Computed values

Within r2SCAN, intrinsic part, bands filled at 300 K, NaSn3Te4 (space group Cmmm, no. 65) is found to have an unconventional spin Hall conductivity (r²SCAN, spin polarisation along the spin flow) of 169 ħ/e S/cm and a σ_SH (r2SCAN) of 151 ħ/e S/cm.